Computed values

LiRu3O8 (space group P21/c)
functional: r²SCAN
theoretical Eg^dir: 0.37 eV

hexaindium heptasulfide (space group P21/m), P_S, Wyckoff position 2e at (0.24, 0.25, 0.23)
functional: r²SCAN with HSE06 band edges
remark: further charges may be stable
emission bandwidth at room temperature for electron capture by a center of charge 0: 0.29 eV

TbRuGa3 (space group Pm-3m)
functional: r²SCAN
remark: metallic, and in good metals electrons carry most of the heat
bulk/shear modulus ratio: 1.84
speed of longitudinal sound waves: 4.85 km/s
S-wave velocity VS: 2.72 km/s
average sound velocity: 3.03 km/s
Debye characteristic temperature: 348 K
minimum lattice contribution to the thermal conductivity: 0.85 W/(m·K)

W3Mo5 (space group Cmmm)
functional: r²SCAN
average volume per atom: 15.7 Å³/atom

KMgNiAtO6 (space group P312)
functional: r²SCAN+U
theoretical energy gap: 1.42 eV

Rb2HgBr (space group Cmcm)
functional: r²SCAN+rVV10
theoretical energy gap: 0.00 eV

Pt2PdAl (space group Fmmm)
functional: r²SCAN
absorption cross section per unit volume of a small sphere in water from 400 to 700 nm: 13 μm²/μm³
absorption cross section per unit volume of a small sphere in water from 700 to 1350 nm: 5.0 μm²/μm³

MnCo2Pt9 (space group P4/mmm)
functional: HSE
DOS within ~0.4 eV of EF: 0.541 states/eV per atom
spin polarization around the Fermi energy: -3.35 %
largest local spin magnetic moment μ_spin: 4.339 μ_B

Mg2TaN3 (space group Cmc21)
functional: r²SCAN+rVV10
theoretical energy gap: 3.39 eV

β-Si3N4 (space group P63/m), Al on Si's site next to Si on N's site
functional: PBE0
binding energy Eb for Al_Si^0 + Si_N^2+ ⇌ (Al_Si-Si_N)^2+ (positive = bound): 2.76 eV
binding energy Eb for Al_Si^1- + Si_N^1+ ⇌ (Al_Si-Si_N)^0 (positive = bound): -0.04 eV
binding energy Eb for Al_Si^1- + Si_N^1- ⇌ (Al_Si-Si_N)^2- (positive = bound): -1.02 eV

As–Sb–Te glass (37 at.% As, 22 at.% Sb and 41 at.% Te)
functional: r²SCAN+rVV10
remark: a learned potential made the glass
average As Born effective charge Z*: 0.24 e
average Sb Born effective charge Z*: 2.74 e
average Te Born effective charge Z*: -1.60 e

ZrAg4 (space group I4/m)
functional: r²SCAN
average Bader charge of Zr: 1.59 e
average Bader charge of Ag: -0.40 e

LiMnVF6 (space group P42nm)
functional: r²SCAN+U
incompressibility: 76 GPa

RbK2BAs2 (space group C2/c)
functional: r²SCAN + SOC
spin-orbit-induced spin splitting in the valence band: 0.00 meV
valence-band linear Rashba/Dresselhaus spin-splitting coefficient: 0.00 eV Å
CB spin splitting: 0.00 meV
conduction band spin splitting parameter αc: 0.00 eV Å

Rb2AgMoBr6 (space group R-3m)
functional: r²SCAN+U+rVV10
theoretical Eg^dir: 2.45 eV

K2SnTe5 (space group I4/mcm)
functional: r²SCAN+rVV10
shear modulus: 13 GPa
modulus of elasticity: 33 GPa